Simulation summary

| Crystal | Space group | Theory | Result |
|---|---|---|---|
| ordered Fe₅Ga₀.₅Al₂.₅ | I422 | r2SCAN | principal EFG component V_zz at the Ga site -3.91 ×10²¹ V/m²; η_Q(Ga) 0.00; modulus of the gallium nuclear quadrupole coupling e²Qq/h 16.2 MHz; highest nuclear quadrupole resonance frequency of gallium 8.08 MHz |
| Fe1 Mn1 N1 Zn1 | R3m | r2SCAN | principal EFG component V_zz at the Mn site 0.88 ×10²¹ V/m²; η_Q(Mn) 0.06; modulus of the manganese nuclear quadrupole coupling e²Qq/h 7.06 MHz; highest nuclear quadrupole resonance frequency of manganese 2.12 MHz; principal EFG component V_zz at the Fe site 3.60 ×10²¹ V/m²; η_Q(Fe) 0.30 |
| Au1 Cu2 Ti2 | P4/mbm | r2SCAN | principal EFG component V_zz at the Ti site -2.91 ×10²¹ V/m²; η_Q(Ti) 0.88; modulus of the titanium nuclear quadrupole coupling e²Qq/h 17.4 MHz; highest nuclear quadrupole resonance frequency of titanium 3.41 MHz; principal EFG component V_zz at the Cu site 2.21 ×10²¹ V/m²; η_Q(Cu) 0.48 |
| Tb(OH)2Cl | P21/m | r2SCAN | principal EFG component V_zz at the Cl site -4.42 ×10²¹ V/m²; η_Q(Cl) 0.54; modulus of the chlorine nuclear quadrupole coupling e²Qq/h 8.74 MHz; highest nuclear quadrupole resonance frequency of chlorine 4.58 MHz |
| N12 P6 Se1 Zn4 | I4̄3m | r2SCAN | principal EFG component V_zz at the Zn site -1.16 ×10²¹ V/m²; η_Q(Zn) 0.00; modulus of the zinc nuclear quadrupole coupling e²Qq/h 3.43 MHz; highest nuclear quadrupole resonance frequency of zinc 1.03 MHz; principal EFG component V_zz at the P site -0.77 ×10²¹ V/m²; η_Q(P) 0.00 |
| LaTiSbO6 | Pna21 | r2SCAN | principal EFG component V_zz at the La site 17.1 ×10²¹ V/m²; η_Q(La) 0.38; modulus of the lanthanum nuclear quadrupole coupling e²Qq/h 85.0 MHz; highest nuclear quadrupole resonance frequency of lanthanum 17.9 MHz; principal EFG component V_zz at the Ti site 2.01 ×10²¹ V/m²; η_Q(Ti) 0.98 |
| Ca1 K1 S4 Sb1 | P2₁/m | r²SCAN+rVV10 | principal EFG component V_zz at the K site 0.72 ×10²¹ V/m²; η_Q(K) 0.88; modulus of the potassium nuclear quadrupole coupling e²Qq/h 1.05 MHz; highest nuclear quadrupole resonance frequency of potassium 0.587 MHz; principal EFG component V_zz at the Ca site 1.88 ×10²¹ V/m²; η_Q(Ca) 0.84 |
| Co3 Si1 U2 | P6₃/mmc | r2SCAN | principal EFG component V_zz at the Co site -2.84 ×10²¹ V/m²; η_Q(Co) 0.42; modulus of the cobalt nuclear quadrupole coupling e²Qq/h 28.8 MHz; highest nuclear quadrupole resonance frequency of cobalt 6.07 MHz; principal EFG component V_zz at the Si site -0.81 ×10²¹ V/m²; η_Q(Si) 0.00 |
| aeschynite-type YCrWO₆ | - | r²SCAN+U | principal EFG component V_zz at the W site -14.3 ×10²¹ V/m²; η_Q(W) 0.58 |
| Cs1 F6 O6 Sc3 Se2 | P3̄m1 | r2SCAN | principal EFG component V_zz at the O site 13.6 ×10²¹ V/m²; η_Q(O) 0.00; modulus of the oxygen nuclear quadrupole coupling e²Qq/h 8.39 MHz; highest nuclear quadrupole resonance frequency of oxygen 2.52 MHz; principal EFG component V_zz at the F site 5.49 ×10²¹ V/m²; η_Q(F) 0.10 |
| Al7 Cu2 La2 Y1 | R3̄m | r2SCAN | principal EFG component V_zz at the La site -4.70 ×10²¹ V/m²; η_Q(La) 0.00; modulus of the lanthanum nuclear quadrupole coupling e²Qq/h 23.4 MHz; highest nuclear quadrupole resonance frequency of lanthanum 5.02 MHz; principal EFG component V_zz at the Y site 2.69 ×10²¹ V/m²; η_Q(Y) 0.00 |
| Ba3 Mg1 O9 Sb2 | P6₃/mmc | r2SCAN | principal EFG component V_zz at the Mg site 0.107 ×10²¹ V/m²; η_Q(Mg) 0.00; modulus of the magnesium nuclear quadrupole coupling e²Qq/h 0.513 MHz; highest nuclear quadrupole resonance frequency of magnesium 0.154 MHz; principal EFG component V_zz at the Sb site 2.13 ×10²¹ V/m²; η_Q(Sb) 0.00 |
| Ca1 Pd1 Y2 | Cmcm | r2SCAN | principal EFG component V_zz at the Ca site 1.40 ×10²¹ V/m²; η_Q(Ca) 0.66; modulus of the calcium nuclear quadrupole coupling e²Qq/h 1.38 MHz; highest nuclear quadrupole resonance frequency of calcium 0.283 MHz; principal EFG component V_zz at the Y site -2.67 ×10²¹ V/m²; η_Q(Y) 0.63 |
| Cu1 La1 Ni1 P2 | I4̄m2 | r2SCAN | principal EFG component V_zz at the La site 1.97 ×10²¹ V/m²; η_Q(La) 0.00; modulus of the lanthanum nuclear quadrupole coupling e²Qq/h 9.81 MHz; highest nuclear quadrupole resonance frequency of lanthanum 2.10 MHz; principal EFG component V_zz at the Ni site 1.33 ×10²¹ V/m²; η_Q(Ni) 0.00 |
| Fe3 Rh4 Zn1 | Pmmm | r2SCAN | principal EFG component V_zz at the Zn site -1.21 ×10²¹ V/m²; η_Q(Zn) 0.23; modulus of the zinc nuclear quadrupole coupling e²Qq/h 3.56 MHz; highest nuclear quadrupole resonance frequency of zinc 1.06 MHz |
| Al2 Ni6 Tb3 | Im3̄m | r2SCAN | principal EFG component V_zz at the Ni site -2.86 ×10²¹ V/m²; η_Q(Ni) 0.11; modulus of the nickel nuclear quadrupole coupling e²Qq/h 11.2 MHz; highest nuclear quadrupole resonance frequency of nickel 5.62 MHz; principal EFG component V_zz at the Al site 1.95 ×10²¹ V/m²; η_Q(Al) 0.00 |
| C₉H₂₄Al₂N₂ | P2/c | r²SCAN+rVV10 | principal EFG component V_zz at the N site -7.77 ×10²¹ V/m²; η_Q(N) 0.10; modulus of the nitrogen nuclear quadrupole coupling e²Qq/h 3.84 MHz; highest nuclear quadrupole resonance frequency of nitrogen 2.98 MHz; principal EFG component V_zz at the Al site 6.25 ×10²¹ V/m²; η_Q(Al) 0.26 |
| Ir4 La1 Y1 | F4̄3m | r2SCAN | principal EFG component V_zz at the La site 0.00 ×10²¹ V/m²; principal EFG component V_zz at the Y site 0.00 ×10²¹ V/m² |
| Hf2 Nb1 Te1 | P4/mmm | r2SCAN | principal EFG component V_zz at the Hf site -12.0 ×10²¹ V/m²; η_Q(Hf) 0.00; modulus of the hafnium nuclear quadrupole coupling e²Qq/h 976 MHz; highest nuclear quadrupole resonance frequency of hafnium 209 MHz; principal EFG component V_zz at the Nb site 17.0 ×10²¹ V/m²; η_Q(Nb) 0.00 |
| N1 Sc2 Sn2 Y2 | I4/mmm | r2SCAN | principal EFG component V_zz at the Sn site -0.34 ×10²¹ V/m²; η_Q(Sn) 0.00; principal EFG component V_zz at the N site 2.13 ×10²¹ V/m²; η_Q(N) 0.00; modulus of the nitrogen nuclear quadrupole coupling e²Qq/h 1.05 MHz; highest nuclear quadrupole resonance frequency of nitrogen 0.789 MHz |
| double perovskite Ca₂MgIrO₆ | - | r2SCAN | principal EFG component V_zz at the Ca site -2.11 ×10²¹ V/m²; η_Q(Ca) 0.19; modulus of the calcium nuclear quadrupole coupling e²Qq/h 2.08 MHz; highest nuclear quadrupole resonance frequency of calcium 0.445 MHz; principal EFG component V_zz at the Mg site -0.32 ×10²¹ V/m²; η_Q(Mg) 0.67 |
| As1 N1 Ti3 | Cmcm | r2SCAN | principal EFG component V_zz at the As site -2.77 ×10²¹ V/m²; η_Q(As) 0.68; modulus of the arsenic nuclear quadrupole coupling e²Qq/h 20.8 MHz; highest nuclear quadrupole resonance frequency of arsenic 11.2 MHz; principal EFG component V_zz at the N site -1.45 ×10²¹ V/m²; η_Q(N) 0.84 |
| As2 Hf3 Mo3 P1 | P6̄2m | r2SCAN | principal EFG component V_zz at the P site -1.07 ×10²¹ V/m²; η_Q(P) 0.00 |
| C1 Ga1 Sc1 Zr2 | P4/mmm | r2SCAN | principal EFG component V_zz at the C site 0.52 ×10²¹ V/m²; η_Q(C) 0.00 |
| ScVFe2 | P4/mmm | r2SCAN | principal EFG component V_zz at the Sc site -1.25 ×10²¹ V/m²; η_Q(Sc) 0.00; modulus of the scandium nuclear quadrupole coupling e²Qq/h 6.66 MHz; highest nuclear quadrupole resonance frequency of scandium 1.43 MHz; principal EFG component V_zz at the V site 0.08 ×10²¹ V/m²; η_Q(V) 0.00 |
| Bi6 Se10 Sn1 | R3̄m | r²SCAN+rVV10 | principal EFG component V_zz at the Sn site -0.035 ×10²¹ V/m²; η_Q(Sn) 0.00 |
| LaAu9In2 | R-3m | r2SCAN | principal EFG component V_zz at the La site 12.0 ×10²¹ V/m²; η_Q(La) 0.00; modulus of the lanthanum nuclear quadrupole coupling e²Qq/h 59.8 MHz; highest nuclear quadrupole resonance frequency of lanthanum 12.8 MHz; principal EFG component V_zz at the In site -1.77 ×10²¹ V/m²; η_Q(In) 0.00 |
| KPb2IO6 | P21/c | r2SCAN | principal EFG component V_zz at the K site -2.74 ×10²¹ V/m²; η_Q(K) 0.57; modulus of the potassium nuclear quadrupole coupling e²Qq/h 4.00 MHz; highest nuclear quadrupole resonance frequency of potassium 2.11 MHz; principal EFG component V_zz at the Pb site -16.4 ×10²¹ V/m²; η_Q(Pb) 0.55 |
| Cr1 Rh1 | C2/m | r2SCAN | principal EFG component V_zz at the Cr site 1.38 ×10²¹ V/m²; η_Q(Cr) 0.90; modulus of the chromium nuclear quadrupole coupling e²Qq/h 5.02 MHz; highest nuclear quadrupole resonance frequency of chromium 2.82 MHz; principal EFG component V_zz at the Rh site 3.04 ×10²¹ V/m²; η_Q(Rh) 0.75 |
| Cl6 Hg1 Na2 Tl1 | R3 | r²SCAN+rVV10 | principal EFG component V_zz at the Tl site 2.07 ×10²¹ V/m²; η_Q(Tl) 0.01 |
| Ga1 Ni4 Zn5 | C2/m | r2SCAN | principal EFG component V_zz at the Ga site 12.4 ×10²¹ V/m²; η_Q(Ga) 0.01; modulus of the gallium nuclear quadrupole coupling e²Qq/h 51.4 MHz; highest nuclear quadrupole resonance frequency of gallium 25.7 MHz |
| La4Ag2ZnAl | R-3m | r2SCAN | principal EFG component V_zz at the Ag site -0.02 ×10²¹ V/m²; principal EFG component V_zz at the Zn site 1.27 ×10²¹ V/m²; η_Q(Zn) 0.00; modulus of the zinc nuclear quadrupole coupling e²Qq/h 3.76 MHz; highest nuclear quadrupole resonance frequency of zinc 1.13 MHz; principal EFG component V_zz at the Al site -0.37 ×10²¹ V/m² |